Computed values

We ran r²SCAN+SOC on Sn6S5Se (P-3m1) and found that its calculated band-gap energy is 0.16 eV. When RbRuS2O8 (C2/m) is calculated with HSE06, the calculated band-gap energy is 2.41 eV.